Computed values

compound; symmetry; method; result
Ga3La2Pt4Zr; P-4m2; r²SCAN; "imaginary dielectric function ε2 (interband only) at 0.5 eV 54; imaginary dielectric function ε2 (interband only) at 0.75 eV 50; imaginary dielectric function ε2 (interband only) at 1 eV 32; imaginary dielectric function ε2 (interband only) at 1.25 eV 27; imaginary dielectric function ε2 (interband only) at 1.5 eV 22; imaginary dielectric function ε2 (interband only) at 2 eV 14"
In3Mg2Sr3; Immm; r²SCAN; "imaginary dielectric function ε2 (interband only) at 3 eV 9.0; imaginary dielectric function ε2 (interband only) at 5 eV 3.2"